DFT results

Calculations on phosphorus-site nitrogen (N_P) in BaGe2P2 (P42mc, No. 105) (at the allowed chemical potentials that minimize its formation energy) with r²SCAN with HSE06 band edges yield an energy of formation for net charge 0 with the electron chemical potential at the VBM of 1.52 eV.